First-principles data

We ran r2SCAN meta-GGA on Sc2SiO5 (scandium oxyorthosilicate) [P2_1/c, No. 14] and found that its lattice contribution to the thermal conductivity at 300 K, maximized over direction (Boltzmann equation, r2SCAN functional) is 7.28 W/m·K.